First-principles data

formula; space group; functional; remark; result
IrNi; Pm-3m; HSE12; doubtful: a missing or small moment may come from starting with too little spin, or none; "conventional cell volume 24.12 Å³; number of formula units Z 1"
PtSSe5Sn2; Cm, monoclinic; SevenNet-l3i5+D3(BJ) (machine-learned potential); -; "conventional cell volume 418.8 Å³; number of atoms in the cell 18"